Computed values

formula	symmetry	functional	result
F6In2Sn	C2/m	WC	cell volume 327.7 Å³; number of atoms in the cell 18
Mg2NiO4Zn	P4/mmm	PBE	cell volume (8 atoms) 77.04 Å³